Simulation summary

Compound & Functional & S adsorption energy (HSE06) [eV] \\
\hline
kesterite Ag$_2$CdSnS$_4$(1 1 0) & the study of adsorption in HSE06 (starting from r2SCAN+rVV10's structures) & 0.66 \\